Simulation summary

Crystal & Space group & Method & Stiffness coefficient c$_{11}$ [GPa] & Stiffness coefficient c$_{12}$ [GPa] & Stiffness coefficient c$_{44}$ [GPa] \\
\hline
YIrGa3 & Pm-3m & DFT-r2SCAN & 196 & 94.0 & 71.6 \\